Simulation summary

r2SCAN+rVV10 gives tetragonal Sr₂Au₄SnSb₃ [P4̄m2] a DOS at the Fermi level (SOC included) of 0.35 per eV per atom.
HSE06 gives the (01-11) surface of Mg3Ta6O11 [P-3m1] (ending in half a plane of Mg over Ta, from the bulk band edges) a surface ionization energy of 2.96 eV.
r²SCAN predicts that monoclinic LaRuSn [C2/m] has a bare intraband plasma frequency ħω_p of 2.42 eV, a minimum Drude plasma frequency over polarization directions of 2.06 eV, a lowest plasmon energy of 14.49 eV, a solar absorptance of an opaque sample of 49 %, a VLT (10 nm film) of 24 % and a spectral extent of optical hyperbolicity of 0.00 eV.
PBEsol gives triclinic LiFeCl₆ [P1̄] a bulk modulus K of 23 GPa.
r²SCAN predicts that tetragonal Nb₃Rh₂Pt [P4/mmm] has a reflectance at a wavelength of 450 nm of 58 %, a reflectance at a wavelength of 550 nm of 64 %, a reflectance at a wavelength of 633 nm of 63 % and a reflectance at a wavelength of 650 nm of 63 %.
r²SCAN predicts that trigonal CsGdW₂O₈ [P3̄m1] has a Curie–Weiss temperature of -1.1 K.
r²SCAN predicts that the (100) tetragonal Zn₅TeSe₄ surface [I4̄m2] (terminated by Zn₅TeSe₄ over Zn₅TeSe₄) has a mean of the two principal surface stresses (tension positive) of 0.3 N/m.
HSE12s gives Ga2Al4P3Sb3 [P-4m2] (-3.6% biaxial strain in the (001) plane) a computed band-gap energy of 0.78 eV.
PBEsol predicts that monoclinic Sn₅GeSi₃C₃ [Cm] (+2% biaxial strain in the (010) plane) has a computed band-gap energy of 0.00 eV.
r²SCAN gives β-Ga₂O₃(100) with a RuB₂ overlayer an interface energy of 1.28 J m⁻².
r2SCAN+U predicts that the (0001) rhombohedral ZnNi₃O₇ surface [R3̄] (on: cation) has an energy change upon H₂O adsorption on a metal or metalloid ion of -0.88 eV, an energy change upon NH₃ adsorption on a metal or metalloid ion of -1.17 eV and an adsorption energy difference (H₂O minus NH₃) at a metal or metalloid cation site of 0.29 eV.
r2SCAN+rVV10 gives monoclinic Co₂Sb₂Se₅ [P2₁/m] a density ρ of 6.30 g/cm³, a formation energy with respect to competing phases of 150 meV/atom and a N(EF) of 0.26 per eV per atom.